Computed values

According to PBE+D3(BJ), SnBaO2S in P4/mmm has a unit cell volume (5 atoms) of 90.69 Å³ and a volume per atom of 18.14 Å³.